DFT results

Task: estimate the DFT (r2SCAN) result for Y₂In₅Ga in Pbam, No. 55.
Answer: Fermi-level density of states 0.45 per eV per atom

Task: estimate the DFT (r2SCAN) result for Hf₂CoIr in P4/mmm, No. 123.
Answer: distance between the nearest hafnium and cobalt atoms 2.76 Å and distance between the nearest hafnium and iridium atoms 2.82 Å

Task: estimate the r2SCAN+U result for Ba₂Co(OH)₆ in P2₁/c, No. 14.
Answer: hole effective mass m_h* at 10° from the (100) normal 7.9 m_0, b-axis hole effective mass 15 m_0 and valence-band hole effective mass at an angle of 10° to c 20 m_0

Task: estimate the HSE06 with spin–orbit coupling result for chalcopyrite copper indium disulfide.
Answer: σ/τ at zero doping and T = 900 K 0.0050 ×10¹⁸ per Ω m s